C36 Co₂Nb; r²SCAN; volume of the unit cell: 296.9 Å³; number of formula units Z: 8
Ni₄CuLa₅Sr₅O₂₀ (space group P1); r²SCAN+U; volume of the unit cell (Z = 1): 456.8 Å³